Computed values

In experiments on FeSi (P213), the Debye temperature is 520 K. ε-FeSi (#198) was studied in OFR2, where its longitudinal sound velocity equals 8.32 km s⁻¹, its shear sound velocity equals 4.93 km s⁻¹ and its θ_Debye equals 737 K.
Within r2SCAN+rVV10, amorphous Si70B30 oxynitride with 31% N (remark: a learned potential made the glass) is found to have a longitudinal sound velocity of 6.70 km s⁻¹ and a shear-wave velocity VS of 3.88 km s⁻¹.